Calculated properties

| Crystal | Space group | Case | Theory | Heat of solution of oxygen on the carbon sublattice [eV] | Solution energy of O on the C site at saturation [eV] | Change in supercell volume on replacing one carbon atom with oxygen [Å^3] |
|---|---|---|---|---|---|---|
| trigonal lithium scandium carbide LiSc2C | P3m1, #156 | dilute O impurity | r²SCAN | -7.49 | -0.65 | -10.6 |